Simulation summary

Calculations on Na2SiSeO6 (R3) (on the lattice of Na2SiTeO6) with HSE06+BSE yield a binding energy of the lowest Q = 0 exciton of 1.670 eV and an E_X (lowest bright state) of 3.367 eV.
Calculations on β-beryllium oxide (-2% biaxial strain in the (110) plane) with G0W0+BSE yield a binding energy of the lowest Q = 0 exciton of 0.721 eV and an index of refraction at 589 nm (excitons included) of 1.704. When unstrained BeO (hexagonal, P63mc) is measured, the refractive index is 1.719 (293 K). When unstrained BeO (wurtzite, P63mc) is measured, the exciton binding energy is 175 meV.
Calculations on ordered Ba0.5Sr0.5Cl2 (#123) (+1.6% biaxial strain in the (110) plane) with HSE06+BSE yield a binding energy of the lowest Q = 0 exciton of 0.784 eV and an index of refraction at 589 nm (excitons included) of 1.848.
Calculations on C6H8O4 (#1) with HSE06+BSE yield a binding energy of the lowest Q = 0 exciton of 2.330 eV and an E_X (lowest bright state) of 3.372 eV.